Computed values

lead zirconium oxide PbZrO₃ in Imma, no. 74
functional: PBEsol
cell volume (Z = 4): 279.0 Å³

Sn2Ge3Se6 in C2
functional: HSE03
volume of the conventional unit cell (Z = 2): 577.2 Å³
volume per atom: 26.24 Å³

iron nickel hydride FeNi₃H in Pm3̄m, no. 221
functional: r2SCAN
volume of the conventional unit cell: 45.70 Å³
number of atoms in the cell: 5

rhombohedral BiFeO₃ in R3c, no. 161
functional: r2SCAN
cell volume V (hexagonal axes, 30 atoms): 373.8 Å³